HgNiO₇P₂ [C2/c, #15]
functional: r2SCAN meta-GGA
remark: another spin order may be lower
magnetic moment: 2.00 μB/formula unit

GeTi₂ [P6₃/mmc, #194]
functional: r2SCAN meta-GGA
total magnetic moment: 0.00 μB per formula unit